Computed values

- Sr4As2O (I4/mmm), oxygen vacancy: r2SCAN+rVV10 with HSE06 band edges (remark: further charges may be stable) emission linewidth at 300 K for hole capture by the 0 charge state 0.28 eV
- CuBeGaSe3 (Cm), Si on Ga's site: r2SCAN with HSE06 band edges (remark: further charges may be stable) emission linewidth at 300 K for hole capture by the -1 charge state 0.45 eV
- YScO3 (Ibca), interstitial Sc: DD-RSH-CAM (remark: further charges may be stable) emission linewidth at 300 K for hole capture by the +2 charge state 0.65 eV
- ordered Ga1.5Al0.5O3 (R-3), magnesium substitutional on aluminum: DD-RSH-CAM emission linewidth at 300 K for electron capture by the 0 charge state 0.81 eV
- Ga2TeS2 (I41md), sulfur vacancy: r2SCAN+rVV10 with HSE06 band edges emission linewidth at 300 K for hole capture by the -1 charge state 0.44 eV
- anhydrous magnesium sulfate (Pnma), lithium substitutional on magnesium: r2SCAN with HSE06 band edges (remark: further charges may be stable) emission linewidth at 300 K for electron capture by the 0 charge state 0.96 eV
- HgZn2S3 (Fdd2), fluorine substitutional on sulfur, site 16b at 0.02 0.42 0.62: r2SCAN with HSE06 band edges emission linewidth at 300 K for hole capture by the -1 charge state 0.39 eV
- BaGeTeO6 (P-6c2), interstitial hydrogen: r2SCAN with HSE06 band edges (remark: further charges may be stable) emission linewidth at 300 K for hole capture by the -1 charge state 0.70 eV
- 6H-carborundum (P63mc), aluminum substitutional on silicon, site 2a at 0 0 0: HSE06 (remark: further charges may be stable) emission linewidth at 300 K for electron capture by the 0 charge state 0.41 eV
- ordered Sn0.5Ge0.5O2 (Cmmm), thulium substitutional on tin: r2SCAN with HSE06 band edges (remark: further charges may be stable) emission linewidth at 300 K for electron capture by the 0 charge state 0.66 eV
- δ-strontium metasilicate, native oxygen interstitial: r2SCAN with HSE06 band edges emission linewidth at 300 K for hole capture by the -2 charge state 0.66 eV
- Sr2GeO4 (P21/c), interstitial O: r2SCAN with HSE06 band edges emission linewidth at 300 K for electron capture by the -1 charge state 0.88 eV
- wurtz-stannite Li2CdSnS4, nitrogen substitutional on sulfur, site 2a at 0 0.68 0.63: r2SCAN with HSE06 band edges emission linewidth at 300 K for electron capture by the 0 charge state 0.49 eV
- Sr2ZnS3 (Pnma), Li on Zn's site: r2SCAN with HSE06 band edges emission linewidth at 300 K for electron capture by the 0 charge state 0.46 eV
- TbSF (P4/nmm), sulfur vacancy: r2SCAN with HSE06 band edges (remark: further charges may be stable) emission linewidth at 300 K for hole capture by the +1 charge state 0.50 eV
- Zr3Sn2Se8 (C2/m), vanadium substitutional on zirconium, site 4h at 0 0.26 0.5: r2SCAN+rVV10 with HSE06 band edges (remark: further charges may be stable) emission linewidth at 300 K for hole capture by the -2 charge state 0.26 eV
- monoclinic zirconium(IV) oxide, interstitial aluminum: r2SCAN with HSE06 band edges (remark: further charges may be stable) emission linewidth at 300 K for hole capture by the +2 charge state 0.65 eV
- wurtzite magnesium telluride (P63mc), neodymium substitutional on magnesium: r2SCAN+rVV10 with HSE06 band edges (remark: further charges may be stable) emission linewidth at 300 K for hole capture by the 0 charge state 0.26 eV
- Mg3Se2S (Cc), native sulfur interstitial: r2SCAN+rVV10 with HSE06 band edges (remark: further charges may be stable) emission linewidth at 300 K for hole capture by the -2 charge state 0.48 eV
- GaTeCl (Pnnm), nitrogen substitutional on tellurium: r2SCAN+rVV10 with HSE06 band edges (remark: further charges may be stable) emission linewidth at 300 K for electron capture by the 0 charge state 0.42 eV
- wolframite-type magnesium wolframate, lithium substitutional on magnesium: r2SCAN with HSE06 band edges (remark: further charges may be stable) emission linewidth at 300 K for electron capture by the 0 charge state 0.71 eV
- 2H-moly disulfide, ruthenium substitutional on molybdenum: r2SCAN+rVV10 with HSE06 band edges emission linewidth at 300 K for electron capture by the +1 charge state 0.21 eV
- Ga5As3Se3 (Pmm2), As on Se's site, site 2h at 0.5 0.35 0.28: r2SCAN+rVV10 with HSE06 band edges (remark: further charges may be stable) emission linewidth at 300 K for electron capture by the 0 charge state 0.34 eV
- LiAg2PS4 (I-42m), S vacancy: r2SCAN with HSE06 band edges emission linewidth at 300 K for electron capture by the +1 charge state 0.48 eV
- Ba2CaC6O6N6 (R-3), Mn on Ca's site: r2SCAN with HSE06 band edges (remark: further charges may be stable) emission linewidth at 300 K for electron capture by the +1 charge state 0.80 eV
- Na2PdP2O7 (C2/c), interstitial hydrogen: r2SCAN with HSE06 band edges emission linewidth at 300 K for hole capture by the 0 charge state 0.71 eV
- La4Bi2S9 (Pnma), S vacancy, site 4c at 0.5 0.25 0.61: r2SCAN+rVV10 with HSE06 band edges (remark: further charges may be stable) emission linewidth at 300 K for hole capture by the 0 charge state 0.38 eV
- BaLaAgSe2S (Cmcm), nitrogen substitutional on sulfur: r2SCAN+rVV10 with HSE06 band edges emission linewidth at 300 K for electron capture by the 0 charge state 0.43 eV
- MgAs2 (I4122), germanium substitutional on arsenic: r2SCAN with HSE06 band edges emission linewidth at 300 K for electron capture by the 0 charge state 0.32 eV
- SrSi6N8 (Imm2), carbon substitutional on nitrogen, site 4d at 0 0.32 0.14: r2SCAN with HSE06 band edges emission linewidth at 300 K for electron capture by the 0 charge state 0.62 eV
- TiSnO4 (Cm), oxygen vacancy, site 2a at 0.12 0 0.78: r2SCAN with HSE06 band edges (remark: further charges may be stable) emission linewidth at 300 K for hole capture by the +1 charge state 0.64 eV
- YPS (P21/m), aluminum substitutional on silicon, site 2e at 0.15 0.25 0.57: r2SCAN with HSE06 band edges (remark: further charges may be stable) emission linewidth at 300 K for electron capture by the 0 charge state 0.74 eV